DFT results

In9Ag2Ca3 (space group Immm) was studied in r²SCAN, where its heat of formation equals -0.39 eV per atom.

Within r2SCAN+rVV10, La4Sb2N2S (space group C2/m) is found to have a DOS(E_F) of 0.11 per eV per atom.

Within PBEsol, Zn2MgMo (space group P4/mmm) is found to have a minimum optical phonon frequency ω_min at the Γ point (imaginary modes negative) of 108.2 cm⁻¹.

I4_1/amd GdVO4(100) on P6_3mc CdSe(10-10) was studied in r2SCAN+rVV10, where its work of interfacial separation equals 0.343 J/m^2, its shortest nearest-neighbor distance across the interface equals 2.40 angstrom and its interface dipole (ID) equals -0.532 eV.

A substitutional S impurity at the As site in Ga2BaAs2 (space group P2_1/c) (4e site (0.29, 0.11, 0.97)) was studied in r2SCAN+rVV10 with HSE06 band edges (remark: further charges may be stable), where its ZPL (h⁺ capture at q = -1) equals 1.19 eV, its lattice relaxation energy for hole capture by the -1 charge state equals 0.73 eV, its mean phonon energy E_ph for capture of a hole by the -1 charge state equals 13 meV, its S (Huang–Rhys, lower bound) for h⁺ capture at q = -1 equals 58.0, its classical energy barrier for hole capture by multiphonon emission at charge -1 equals 0.07 eV and its luminescence band maximum for radiative capture of a hole by the defect with charge -1 equals 0.47 eV.

PaCu3Rb2Cl12 (space group C2/m) was studied in r2SCAN+U+rVV10, where its zz component of the Rb electric-field-gradient tensor in its principal axis system equals 1.52 ×10²¹ V/m², its asymmetry parameter of the electric field gradient at Rb equals 0.07, its modulus of the rubidium nuclear quadrupole coupling e²Qq/h equals 4.89 MHz and its maximum rubidium nuclear quadrupole resonance (NQR) frequency equals 2.45 MHz.

Zn5Nd (space group P6/mmm) was studied in r²SCAN, where its heat of formation equals -0.35 eV per atom.

A substitutional Bi impurity at the Cu site in 2H β-CuCNS (1/8 substitution) was studied in HSE06 (remark: doubtful: it includes the strain energy of another functional's geometry), where its ΔE_sub equals 2.75 eV.

In3CuP2S2 (space group P-4m2) was studied in r²SCAN, where its vibrational free energy at 50 K equals 35 meV per atom, its vibrational free energy at 100 K equals 31 meV per atom, its vibrational free energy at 200 K equals 12 meV per atom, its vibrational free energy at 298 K equals -17 meV per atom, its vibrational free energy at 600 K equals -149 meV per atom and its vibrational free energy at 1000 K equals -382 meV per atom.

Within r²SCAN, amorphous La24.5Si15.6O43.7N16.2 (remark: a learned potential made the glass) is found to have a formation energy per atom of -2.856 eV per atom.

Sr2Pb2HoCu3O8 (space group P21/c) was studied in r²SCAN, where its elastic stiffness constant C46 equals 0.0 GPa.

Within HSE06, CaTe2 (space group Pa-3) is found to have a calculated minimum vertical gap between the valence and conduction bands of 2.65 eV.

SnGa2PdCa (space group I4mm) (with the lattice vectors of CaPdGa2Ge) was studied in PBEsol, where its near-Fermi-level density of states (DOS, window half-width ≈ 0.2 eV) equals 0.330 states/eV per atom.

Within r²SCAN, Os2Y (space group Fd-3m) is found to have an average volume per atom of 17.9 Å3/atom.

Within r2SCAN+rVV10, monolayer α-In2Se3 (tetrahedral In down) on Mo(111) (remark: the sheet didn't stay whole) is found to have an unrelaxed work of adhesion of 4.87 J/m^2, an out-of-plane spacing between the 2D layer and the electrode of 1.34 angstrom, a WF of the contact of 4.14 eV and a vacuum level shift on adding the 2D layer of 1.30 eV.

Within r²SCAN, Fe2ScSi2 (space group Pbcm) is found to have a net magnetization of 0.00 μ_B/atom.